DFT results

[AFQMC on cohesion (against r2SCAN)] CuAlTe2 (I-42d): AFQMC correction to E_coh = 0.04 eV atom⁻¹